Calculated properties

Lu₆Ge₄O₁₇ (P2/c, no. 13), Ge_Lu center, site 4g at 0.33 0.41 0.69, in the growth that favours it most by r2SCAN with HSE06 band edges (remark: further charges may be stable) => formation energy ΔEf with the Fermi level at the center of the bandgap 1.36 eV
Hg₃ZnS₄ (P4̄3m, no. 215), Al_Zn center, in the growth that favours it most by r2SCAN+rVV10 with HSE06 band edges => formation energy ΔEf with the Fermi level at the center of the bandgap -0.51 eV
InGaN2 (Pmc21), Si on Ga's site, in equilibrium with the phases into which the crystal would decompose by r2SCAN with HSE06 band edges (remark: further charges may be stable) => formation energy ΔEf with the Fermi level at the center of the bandgap -0.82 eV
orthorhombic Bi2Se3 (Pnma), Br on Se's site, site 4c at 0.22 0.25 0.3, in the growth that favours it most by r2SCAN+rVV10 with HSE06 band edges (remark: further charges may be stable) => formation energy ΔEf with the Fermi level at the center of the bandgap -0.18 eV